We ran r²SCAN on tetragonal intermetallic Ba<sub>3</sub>Zn<sub>2</sub>In (P4/mmm, #123) and found that its interband ε2 (0.5 eV) is 46, its interband ε2 (0.75 eV) is 36, its interband ε2 (1 eV) is 27, its interband ε2 (1.25 eV) is 18, its interband ε2 (1.5 eV) is 13 and its interband ε2 (2 eV) is 13.

We ran r²SCAN+U+rVV10 on hexagonal nickel oxide NiO<sub>2</sub> (P6<sub>3</sub>mc, #186) and found that its field gradient Vzz (Ni) is -2.04 ×10²¹ V/m², its field gradient's asymmetry (Ni) is 0.00, its quadrupole coupling size (Ni) is 7.98 MHz and its highest NQR line (Ni) is 3.99 MHz.

When Ce2CoRu3 (R-3m) is calculated with r²SCAN, the absorption of a small sphere in water (400 to 700 nm) is 10 μm²/μm³ and the absorption of a small sphere in water (700 to 1350 nm) is 2.6 μm²/μm³.

When tetragonal magnesium cadmium tin arsenide MgCdSn<sub>2</sub>As<sub>4</sub> (I-4, #82) is calculated with r²SCAN+rVV10, the shear modulus is 25 GPa and the Young's modulus is 65 GPa.

We ran HSE on orthorhombic gallium aluminum chloride GaAlCl<sub>4</sub> (Pnna, #52) and found that its computed least direct gap is 5.41 eV and its computed band gap with spin-orbit coupling is 5.24 eV.

We ran r²SCAN on tetragonal lithium mercury palladium fluoride LiHgPdF<sub>6</sub> (P4<sub>2</sub>nm, #102) and found that its formation energy is -1.86 eV/atom.

When Ba4Ti3O10 (I4/mmm) is calculated with r²SCAN, the gap slope with pressure is 16.6 meV/GPa, the computed gap slope with log volume is -2.30 eV, the computed least direct gap slope with log volume is -1.49 eV and the hydrostatic bulk modulus is 139 GPa.

When NiAsP (P21/c) is calculated with r²SCAN, the mean Bader charge (Ni) is 0.13 e, the mean Bader charge (As) is 0.02 e and the mean Bader charge (P) is -0.16 e.